DFT results

FePdP(100) slab in P4/nmm, #129, film 5.4 angstroms in thickness
functional: PBEsol+DMFT
electronic heat capacity coefficient γ: 21.177 mJ/(mol K²)

TaNiP(100) slab in Pnma, #62, film 12.1 angstroms in thickness
functional: PBEsol+DMFT
electronic heat capacity coefficient γ: 5.286 mJ/(mol K²)